{"compound": "cubic Bi4Si3O12 (100)/hexagonal BeO (11-20) interface", "method": "r²SCAN+rVV10 with HSE06 band edges", "valence band step from BeO to Bi4Si3O12 [eV]": 0.38}
{"compound": "B1 MgO (100)/cubic SrTiO3 (100) interface", "method": "r²SCAN+rVV10 with HSE06 band edges", "valence band step from SrTiO3 to MgO [eV]": -0.339, "conduction band step from SrTiO3 to MgO [eV]": 3.02, "lab value": "the interface of MgO with SrTiO3: valence band offset 0 eV (in size)"}
{"compound": "tetragonal MgF2 (101)/grossite CaAl4O7 (100) interface", "method": "r²SCAN+rVV10 with HSE06 band edges", "valence band step from CaAl4O7 to MgF2 [eV]": -2.35, "conduction band step from CaAl4O7 to MgF2 [eV]": 1.40}
{"compound": "hexagonal PrBr3 (11-20)/rhombohedral TlSbTe2 (10-14) interface, lattice match 4", "method": "r²SCAN+rVV10 with HSE06 band edges", "remark": "4f levels left out", "valence band step from TlSbTe2 to PrBr3 [eV]": -3.41, "conduction band step from TlSbTe2 to PrBr3 [eV]": 0.785}
{"compound": "hexagonal Si3N4 (10-10)/rhombohedral GeSb2Te4 (0001) interface", "method": "r²SCAN+rVV10 with HSE06 band edges", "valence band step from GeSb2Te4 to Si3N4 [eV]": -1.86, "conduction band step from GeSb2Te4 to Si3N4 [eV]": 3.71}
{"compound": "high-temperature BaSiO3 (001)/rhombohedral Sb2Te3 (0001) interface", "method": "r²SCAN+rVV10 with HSE06 band edges", "valence band step from Sb2Te3 to BaSiO3 [eV]": -1.96, "conduction band step from Sb2Te3 to BaSiO3 [eV]": 4.29}
{"compound": "I-42d ZnSnSb2(100) on F-43m ZnTe(100), fit 2", "method": "r²SCAN+rVV10", "remark": "not checked against measurements", "valence band step from ZnTe to ZnSnSb2 [eV]": 0.43, "conduction band step from ZnTe to ZnSnSb2 [eV]": -1.09}
{"compound": "I-42m Zr3GeO8(001) on Fm-3m ScN(100)", "method": "r²SCAN+rVV10 with HSE06 band edges", "valence band step from ScN to Zr3GeO8 [eV]": -2.91, "conduction band step from ScN to Zr3GeO8 [eV]": 1.88}
{"compound": "wurtzite-derived Zn2PN3 (100)/trigonal AlPO4 (10-10) interface", "method": "r²SCAN+rVV10 with HSE06 band edges", "valence band step from AlPO4 to Zn2PN3 [eV]": 3.12, "conduction band step from AlPO4 to Zn2PN3 [eV]": -0.51}
{"compound": "trirutile MgSb2O6 (001)/chalcopyrite AgGaTe2 (101) interface", "method": "r²SCAN+rVV10 with HSE06 band edges", "valence band step from AgGaTe2 to MgSb2O6 [eV]": -2.13, "conduction band step from AgGaTe2 to MgSb2O6 [eV]": 0.08}
{"compound": "tetragonal BaHfN2 (001)/rhombohedral Ba3As2O8 (0001) interface", "method": "r²SCAN+rVV10 with HSE06 band edges", "valence band step from Ba3As2O8 to BaHfN2 [eV]": 3.68, "conduction band step from Ba3As2O8 to BaHfN2 [eV]": -0.45}
{"compound": "R-3m GaGeTe(0001) on Pnma SrGd2O4(001)", "method": "r²SCAN+rVV10 with HSE06 band edges", "remark": "4f levels left out", "valence band step from SrGd2O4 to GaGeTe [eV]": 1.63, "conduction band step from SrGd2O4 to GaGeTe [eV]": -2.65}
{"compound": "triclinic Bi4O7 (010)/tetragonal TlInSe2 (100) interface", "method": "r²SCAN+rVV10 with HSE06 band edges", "valence band step from TlInSe2 to Bi4O7 [eV]": -0.107, "conduction band step from TlInSe2 to Bi4O7 [eV]": 1.04}
{"compound": "tetragonal AlInAs2 (112) [zincblende (110)]/tetragonal CdGeAs2 (110) interface, lattice match 3", "method": "HSE06", "remark": "not checked against measurements", "valence band step from CdGeAs2 to AlInAs2 [eV]": -0.20, "conduction band step from CdGeAs2 to AlInAs2 [eV]": 0.76}
{"compound": "Fm-3m PbS(110) on P2/c ScTaO4(110)", "method": "r²SCAN+rVV10 with HSE06 band edges", "valence band step from ScTaO4 to PbS [eV]": 3.39, "conduction band step from ScTaO4 to PbS [eV]": -1.96}
{"compound": "hexagonal BeO (10-10)/orthorhombic YAlO3 (110) interface, lattice match 2", "method": "r²SCAN+rVV10 with HSE06 band edges", "valence band step from YAlO3 to BeO [eV]": 0.863, "conduction band step from YAlO3 to BeO [eV]": 3.10}